First-principles data

GGA-PBE run on ZrTaNb4N6 (P3m1, no. 156) finished: unit cell volume = 133.7 Å³, number of atoms in the cell = 12
r2SCAN+rVV10 run on PdV2Se6 (C2/m, no. 12) finished: unit cell volume = 365.0 Å³, number of atoms in the cell = 18
PET-OMat-S+D3(BJ) (machine-learned potential) run on gamma-triphosphorus pentanitride finished: unit-cell volume (Z = 2) = 147.5 Å³
r²SCAN run on La2Ru2Al (C2/c, no. 15) finished: unit cell volume = 445.2 Å³, number of formula units Z = 4